DFT results

crystal	symmetry	method	ΔHf [eV per atom]
NaScSeS	R3m	DFT (r2SCAN)	-1.9